Calculated properties

At the PET-OMAD-S (machine-learned potential) level, MoW2Ge3Si3 (space group Amm2) shows a volume of the unit cell (Z = 4) of 507.7 Å³ and a volume per atom of 14.10 Å³.